Calculated properties

r2SCAN gives MgNi3N [Pm-3m, #221] an average volume of magnesium atoms by Bader partitioning of 5.3 Å3, an average volume of nickel atoms by Bader partitioning of 13.5 Å3 and an average volume of nitrogen atoms by Bader partitioning of 8.0 Å3.
r²SCAN+U predicts that Rb2InNp3O12 [C2/m, #12] has an average volume of rubidium atoms by Bader partitioning of 32.1 Å3, an average volume of indium atoms by Bader partitioning of 11.5 Å3, an average volume of neptunium atoms by Bader partitioning of 13.8 Å3 and an average volume of oxygen atoms by Bader partitioning of 16.9 Å3.
r2SCAN gives Ca2Ni4Sn3Ge [P-4m2, #115] an average volume of calcium atoms by Bader partitioning of 14.0 Å3, an average volume of nickel atoms by Bader partitioning of 17.1 Å3, an average volume of tin atoms by Bader partitioning of 23.9 Å3 and an average volume of germanium atoms by Bader partitioning of 20.5 Å3.
r²SCAN+rVV10 gives C7H15N3O6 [P1] an average volume of carbon atoms by Bader partitioning of 6.2 Å3, an average volume of hydrogen atoms by Bader partitioning of 3.6 Å3, an average volume of oxygen atoms by Bader partitioning of 17.1 Å3 and an average volume of nitrogen atoms by Bader partitioning of 14.7 Å3.